Calculated properties

Cs3Au3As2 [R-3m] by PBE => D_calc 6.66 g/cm³, E_coh per atom 2.67 eV/atom